Calculated properties

According to DFT (r2SCAN), orthorhombic LaMgAuZn2 (space group No. 44) has a plasma frequency of 5.20 eV, a root-mean-square Fermi velocity of 6.26 ×10⁵ m/s, a ρ0λ product of 11.9 ×10⁻¹⁶ Ω m², a minimum plasma frequency of 4.36 eV, a Drude plasma energy (maximum over directions) of 5.64 eV and a figure of merit ρλ along the optimal transport axis of 10.0 ×10⁻¹⁶ Ω m².
According to DFT (r2SCAN), triclinic ScZr3Nb (space group No. 2) has a plasma frequency of 2.43 eV, a root-mean-square Fermi velocity of 2.32 ×10⁵ m/s, a ρ0λ product of 20.8 ×10⁻¹⁶ Ω m², a minimum plasma frequency of 2.15 eV, a Drude plasma energy (maximum over directions) of 2.85 eV and a figure of merit ρλ along the optimal transport axis of 16.2 ×10⁻¹⁶ Ω m².
According to DFT (r2SCAN), rhombohedral Fr2BaZn3F12 (space group No. 166) has a plasma frequency of 1.16 eV, a root-mean-square Fermi velocity of 1.89 ×10⁵ m/s, a ρ0λ product of 72.6 ×10⁻¹⁶ Ω m², a minimum plasma frequency of 0.18 eV, a Drude plasma energy (maximum over directions) of 1.41 eV and a figure of merit ρλ along the optimal transport axis of 48.9 ×10⁻¹⁶ Ω m².
At the DFT (r2SCAN) level, trigonal Sc2Ir3Ga (space group No. 164) shows a plasma frequency of 1.12 eV, a root-mean-square Fermi velocity of 4.37 ×10⁵ m/s, a ρ0λ product of 185 ×10⁻¹⁶ Ω m², a minimum plasma frequency of 1.07 eV, a Drude plasma energy (maximum over directions) of 1.14 eV and a figure of merit ρλ along the optimal transport axis of 183 ×10⁻¹⁶ Ω m².